DFT results

orthorhombic SbAsSe3 (space group No. 62), C-on-As substitution (CAs); the study of a defect in HSE06 (with r²SCAN+rVV10's lattice and size correction); donor level below the CBM (HSE06) 0.11 eV; HSE06 energy separation between the deepest defect level and the nearest band edge 0.11 eV